With r2SCAN, we obtain for the Mössbauer hyperfine parameters of 237Np in strontium neptunium oxide (Sr2Np2O7) in #11 a mean IS (vs. NpAl2) of -33 mm/s.
With r2SCAN, we obtain for Al2Zn5CdHgNi8 in #107 a weighted surface energy of the Wulff shape of 1.12 J/m2, a fractional area of the dominant set of symmetry-equivalent faces on the Wulff polyhedron of 48 %, an equilibrium morphology flatness of 2.1, an elongation ratio of the Wulff shape of 1, a Wulff shape sphericity Ψ of 0.81 and a formation energy of a 5 nm nanoparticle of -0.154 eV atom⁻¹.
With HSE06, we obtain for a pair made of a Si atom occupying a Hf lattice site and a W atom occupying a Hf lattice site in ordered Hf0.5Zr0.5O2 in #7 (an ordered alloy) (remark: some electrons of Si_Hf–W_Hf(-6) may be the host's own; Si_Hf–W_Hf(-6) may not be converged; the host may rearrange around Si_Hf–W_Hf(-6)) a net spin moment at charge -6 of 0 μ_B.
With r2SCAN, we obtain for the La-Ru-Rh-Pt compound La6Ru2RhPt in #146 an average Bader volume of La of 27.8 Å3, an average Bader volume of Ru of 31.8 Å3, an average Bader volume of Rh of 31.0 Å3 and an average Bader volume of Pt of 33.5 Å3.